Calculated properties

Calculations on 2H-YCuO2 [P63/mmc] (at 2.5 GPa) with hybrid DFT (HSE06) yield a calculated minimum direct band gap of 4.227 eV.
Calculations on P4/mmm NbIr(101) on P63/mmc MgMoN2(0001) with r2SCAN+rVV10 with HSE06 band edges (remark: this method failed a lab check: a barrier's change between two metals on one substrate) yield an n-type Schottky barrier of 1.48 eV and a p-type Schottky barrier of -0.20 eV.
With DFT (r2SCAN), we obtain for a neutral V vacancy in VAu4 [I4/m] (V-rich) an energy of formation with atoms fixed at their unrelaxed positions of 0.85 eV and a change in total magnetic moment of 2.7 Bohr magnetons.
Calculations on OsPS [P2_1/c] (T/K = 300) with DFT (r2SCAN) yield a κL ∥ a (within one 100 nm grain) of 16 W m⁻¹ K⁻¹, a lattice thermal conductivity along the b axis within a single 100 nm grain of 15 W m⁻¹ K⁻¹ and an intragranular κ_lat along the c axis (grain size 100 nm) of 18 W m⁻¹ K⁻¹.